Crystal  Space group  Method  Result
hexagonal GaTe  P63/mmc  r2SCAN+D3(BJ)-ATM  unit cell volume 244.8 Å³; number of formula units Z 4
Ni2Co4Al3  No. 164  HSEsol  volume of the conventional unit cell 103.8 Å³; number of formula units Z 1; volume per atom 11.54 Å³
HOF  P212121  HSE06+D3  unit cell volume (Z = 4) 120.8 Å³
Magnéli phase Ti4O7  -  r2SCAN+D4  unit-cell volume (22 atoms) 230.3 Å³
CoSn  C2/m  SG4  volume of the conventional unit cell (Z = 8) 253.2 Å³
orthorhombic Cu3AsS4  -  r2SCAN+rVV10  unit cell volume 285.4 Å³; number of atoms in the cell 16; volume per atom 17.84 Å³
Bi2HgSe4  No. 12  r2SCAN+rVV10  cell volume 794.9 Å³; number of atoms in the cell 28; volume per atom 28.39 Å³
Ta3CN2  No. 38  GGA-PBE  conventional cell volume (Z = 2) 141.5 Å³; volume per atom 11.79 Å³
V3MoRh4  No. 51  r²SCAN  unit cell volume 220.3 Å³; number of formula units Z 2
K2NaIrF6  No. 225  r²SCAN  unit cell volume 588.2 Å³; number of formula units Z 4
HfPdSi2  Pmc21  GGA-PBEsol  conventional cell volume (Z = 2) 126.7 Å³
NbV2Mo3  No. 12  HSE06  cell volume (Z = 2) 179.2 Å³; volume per atom 14.93 Å³